Sn$_3$PbSSe$_2$Te (Pmmm)
functional: LDA
unit cell volume (Z = 1): 211.4 Å³

Ba$_2$Sr$_2$Se$_3$Te (I4/mmm)
functional: r2SCAN
unit cell volume: 575.0 Å³
number of formula units Z: 2

SrCuPtGe2 (I-4m2)
functional: PET-OMat-S (machine-learned potential)
unit cell volume: 197.8 Å³
number of atoms in the cell: 10
volume per atom: 19.78 Å³

TiRu$_7$ (P-6m2)
functional: optB86b-vdW
unit cell volume (8 atoms): 110.1 Å³